DFT results

r2SCAN+U run on Fe3 H6 Na1 O14 S2 [C2, no. 5] finished: elastic modulus c11 = 79.7 GPa, elastic modulus c12 = 33.0 GPa, elastic modulus c13 = 33.2 GPa, elastic modulus c22 = 146 GPa, elastic modulus c23 = 42.6 GPa, elastic modulus c33 = 134 GPa
r2SCAN+rVV10 run on Nb2B3(010)/CuSbS2(001) stack finished: minimum atom–atom distance between film and substrate = 2.40 Å, interface dipole potential = 0.03 eV
r2SCAN+rVV10 shifted to the HSE06 gap run on Li2YBiTe4 [P2/m] finished: long-wavelength refractive index = 3.28, high-frequency dielectric constant = 10.8, optical constant n at 589 nm = 4.18, zero-frequency electronic birefringence Δn(0) = 0.144, birefringence (λ = 589 nm) = 0.358, direct absorption onset at α = 1 μm⁻¹ = 2.16 eV
r²SCAN run on Al4 Ca2 Ge2 Ni1 [I4/mmm, no. 139] finished: ΔH_f = -0.59 eV per atom
r2SCAN+U run on Ni4Mo4O17(O2) [P1] finished: ΔH_f = -1.47 eV per atom
r²SCAN run on K2 O8 Ru3 [C2/m, no. 12] finished: ⟨q_Bader⟩(K) = 0.88 e, ⟨q_Bader⟩(Ru) = 1.99 e, ⟨q_Bader⟩(O) = -0.97 e
HSE run on Ra3Fe2AmO9 [P-3m1] finished: calculated energy gap = 1.88 eV
r2SCAN+rVV10 run on Nb2 Pd1 Te6 [C2/m, no. 12] finished: elastic modulus c11 = 40.6 GPa, elastic modulus c12 = 13.0 GPa, elastic modulus c13 = 18.1 GPa, elastic modulus c22 = 88.5 GPa, elastic modulus c23 = 21.0 GPa, elastic modulus c33 = 94.4 GPa